| formula | symmetry | theory | remark | mixing enthalpy with respect to Fm-3m GaN and Fm-3m GaP [meV/atom] |
|---|---|---|---|---|
| cubic Ga4 N3 P1 | Pm-3m, cubic | MACE-MPA-0 (machine-learned potential) | doubtful: the cell and its end members may not have kept one structure | 232.5 |